Ba2TiSe2S2 in I4/mmm, No. 139, valence-band holes by r²SCAN with spin–orbit coupling (remark: The undoped crystal's own electrons and holes change the coefficient by 10 μV/K or more up to 10²⁰ per cm³ at 300 K, up to 10²⁰ at 600 K and up to 10²¹ at 900 K, and the second set's often at heavier doping and lower temperature too. Those values, of which some even have their sign reversed, hang on the overlap, and on giving electrons and holes the same relaxation time. r2SCAN can close a real gap. HSE06 gives these bands a gap of 0.36 eV) -> highest power factor over relaxation time (300 K) 15 ×10¹⁰ W/(m K² s), highest power factor over relaxation time (600 K) 35 ×10¹⁰ W/(m K² s), highest power factor over relaxation time (900 K) 42 ×10¹⁰ W/(m K² s)
Sr15Sc32SnO64 in Fmm2, No. 42 by DFT-r2SCAN -> computed band gap 2.2 eV
Pd2Pt3Sb2 in C2/m by DFT-r2SCAN -> mean Bader charge (Pd) -0.11 e, mean Bader charge (Pt) -0.50 e, mean Bader charge (Sb) 0.86 e
Cs3CrCl7 in P2_1/c, No. 14 by r²SCAN+U+rVV10 -> field gradient Vzz (Cr) -5.75 ×10²¹ V/m², field gradient's asymmetry (Cr) 0.77, quadrupole coupling size (Cr) 20.8 MHz, highest NQR line (Cr) 11.4 MHz